Simulation summary

Task: estimate the r2SCAN result for ScCrRh6 (P4/mmm).
Answer: field gradient Vzz (Sc) 0.12 ×10²¹ V/m², field gradient's asymmetry (Sc) 0.00, quadrupole coupling size (Sc) 0.656 MHz, highest NQR line (Sc) 0.141 MHz, field gradient Vzz (Cr) 0.69 ×10²¹ V/m² and field gradient's asymmetry (Cr) 0.00

Q: What does r2SCAN give for Al3MnY3Si2 (P-62m, no. 189)?
A: The field gradient Vzz (Al) is -1.80 ×10²¹ V/m², the field gradient's asymmetry (Al) is 0.35, the quadrupole coupling size (Al) is 6.40 MHz, the highest NQR line (Al) is 1.87 MHz, the field gradient Vzz (Si) is -3.31 ×10²¹ V/m² and the field gradient's asymmetry (Si) is 0.00.

Task: estimate the r2SCAN+rVV10 result for In3YSe4 (R-3m, no. 166).
Answer: field gradient Vzz (Y) 0.172 ×10²¹ V/m² and field gradient's asymmetry (Y) 0.00

Task: estimate the r2SCAN result for Sn2Au9Ba3 (Immm, no. 71).
Answer: field gradient Vzz (Sn) -7.39 ×10²¹ V/m² and field gradient's asymmetry (Sn) 0.82

Q: What does r2SCAN give for SrRaF4 (I41/amd, no. 141)?
A: The field gradient Vzz (F) is 1.00 ×10²¹ V/m² and the field gradient's asymmetry (F) is 0.27.

Q: What does r2SCAN+rVV10 give for Y6GeTe3S2 (C2/m, no. 12)?
A: The field gradient Vzz (Ge) is 0.27 ×10²¹ V/m², the field gradient's asymmetry (Ge) is 0.08, the quadrupole coupling size (Ge) is 1.27 MHz, the highest NQR line (Ge) is 0.212 MHz, the field gradient Vzz (S) is -0.08 ×10²¹ V/m² and the field gradient's asymmetry (S) is 0.22.

Task: estimate the r2SCAN result for MgZr4Ru5 (P4/mmm).
Answer: field gradient Vzz (Mg) -0.15 ×10²¹ V/m², field gradient's asymmetry (Mg) 0.00, quadrupole coupling size (Mg) 0.726 MHz and highest NQR line (Mg) 0.218 MHz

Q: What does r2SCAN+U give for GdCu3O6H6Cl3 (P-3m1, no. 164)?
A: The field gradient Vzz (Gd) is 16.1 ×10²¹ V/m², the field gradient's asymmetry (Gd) is 0.01, the quadrupole coupling size (Gd) is 493 MHz, the highest NQR line (Gd) is 246 MHz, the field gradient Vzz (Cu) is -14.9 ×10²¹ V/m² and the field gradient's asymmetry (Cu) is 0.01.

Task: estimate the r2SCAN result for MoAgO3F (P21/m, no. 11).
Answer: field gradient Vzz (F) 7.14 ×10²¹ V/m² and field gradient's asymmetry (F) 0.56

Task: estimate the r2SCAN result for LaAg2As2 (I4/mmm).
Answer: field gradient Vzz (La) 6.59 ×10²¹ V/m², field gradient's asymmetry (La) 0.00, quadrupole coupling size (La) 32.8 MHz, highest NQR line (La) 7.03 MHz, field gradient Vzz (Ag) 0.93 ×10²¹ V/m² and field gradient's asymmetry (Ag) 0.00

Task: estimate the r2SCAN+rVV10 result for GaSrSb (Pnma, no. 62).
Answer: field gradient Vzz (Sr) 3.83 ×10²¹ V/m², field gradient's asymmetry (Sr) 0.24, quadrupole coupling size (Sr) 28.3 MHz, highest NQR line (Sr) 4.69 MHz, field gradient Vzz (Ga) 5.58 ×10²¹ V/m² and field gradient's asymmetry (Ga) 0.58

Task: estimate the r2SCAN+rVV10 result for PuRbSiS4 (P-1, no. 2).
Answer: field gradient Vzz (Rb) 2.67 ×10²¹ V/m², field gradient's asymmetry (Rb) 0.13, quadrupole coupling size (Rb) 8.61 MHz, highest NQR line (Rb) 4.32 MHz, field gradient Vzz (Si) -1.19 ×10²¹ V/m² and field gradient's asymmetry (Si) 0.37

Task: estimate the r2SCAN+U result for LiBaMnO3 (Cmcm).
Answer: field gradient Vzz (Li) 0.048 ×10²¹ V/m², field gradient's asymmetry (Li) 0.71, quadrupole coupling size (Li) 0.047 MHz, highest NQR line (Li) 0.025 MHz, field gradient Vzz (Ba) 19.3 ×10²¹ V/m² and field gradient's asymmetry (Ba) 0.09

Task: estimate the r2SCAN result for VCrB2 (Amm2).
Answer: field gradient Vzz (V) -0.13 ×10²¹ V/m², field gradient's asymmetry (V) 0.56, quadrupole coupling size (V) 0.169 MHz, highest NQR line (V) 0.035 MHz, field gradient Vzz (Cr) -1.96 ×10²¹ V/m² and field gradient's asymmetry (Cr) 0.09

Q: What does r2SCAN give for BiBaSbO6 (P-31c, no. 163)?
A: The field gradient Vzz (O) is -9.14 ×10²¹ V/m², the field gradient's asymmetry (O) is 0.94, the quadrupole coupling size (O) is 5.66 MHz and the highest NQR line (O) is 1.51 MHz.

Q: What does r2SCAN give for Zn4Au4Mg5 (I4/m, no. 87)?
A: The field gradient Vzz (Zn) is 3.97 ×10²¹ V/m², the field gradient's asymmetry (Zn) is 0.50, the quadrupole coupling size (Zn) is 11.7 MHz and the highest NQR line (Zn) is 3.36 MHz.

Task: estimate the r2SCAN+U result for CoTlF5 (C2/c, no. 15).
Answer: field gradient Vzz (Tl) -20.0 ×10²¹ V/m², field gradient's asymmetry (Tl) 0.25, field gradient Vzz (Co) -9.36 ×10²¹ V/m², field gradient's asymmetry (Co) 0.26, quadrupole coupling size (Co) 95.1 MHz and highest NQR line (Co) 20.2 MHz

Task: estimate the r2SCAN result for Zn6Au5Mn (Immm, no. 71).
Answer: field gradient Vzz (Mn) 2.76 ×10²¹ V/m², field gradient's asymmetry (Mn) 0.73, quadrupole coupling size (Mn) 22.0 MHz and highest NQR line (Mn) 6.09 MHz

Q: What does r2SCAN+U+rVV10 give for LiV5Cl12 (C2/m)?
A: The field gradient Vzz (Li) is 0.02 ×10²¹ V/m².

Task: estimate the r2SCAN result for Ac2NHTe (I-4m2, no. 119).
Answer: field gradient Vzz (H) 0.00 ×10²¹ V/m², field gradient Vzz (Te) 3.74 ×10²¹ V/m² and field gradient's asymmetry (Te) 0.00

Task: estimate the r2SCAN result for Bi2In8Zn (Immm, no. 71).
Answer: field gradient Vzz (Zn) 3.12 ×10²¹ V/m², field gradient's asymmetry (Zn) 0.72, quadrupole coupling size (Zn) 9.22 MHz, highest NQR line (Zn) 2.55 MHz, field gradient Vzz (Bi) 16.2 ×10²¹ V/m² and field gradient's asymmetry (Bi) 0.98

Task: estimate the r2SCAN+rVV10 result for ReAgNaCl6 (P-31c, no. 163).
Answer: field gradient Vzz (Re) -0.66 ×10²¹ V/m², field gradient's asymmetry (Re) 0.16, quadrupole coupling size (Re) 31.0 MHz, highest NQR line (Re) 9.25 MHz, field gradient Vzz (Cl) 15.8 ×10²¹ V/m² and field gradient's asymmetry (Cl) 0.35

Task: estimate the r2SCAN result for Nb12CuSn3 (Pmmm).
Answer: field gradient Vzz (Cu) -0.68 ×10²¹ V/m², field gradient's asymmetry (Cu) 0.68, quadrupole coupling size (Cu) 3.64 MHz and highest NQR line (Cu) 1.96 MHz

Q: What does r2SCAN give for Sc4C2F (R-3m, no. 166)?
A: The field gradient Vzz (C) is 0.69 ×10²¹ V/m², the field gradient's asymmetry (C) is 0.00, the field gradient Vzz (F) is -1.38 ×10²¹ V/m² and the field gradient's asymmetry (F) is 0.00.